Q: What does r2SCAN give for anticotunnite Li2O?
A: The unit cell volume is 90.84 Å³, the number of atoms in the cell is 12 and the volume per atom is 7.570 Å³.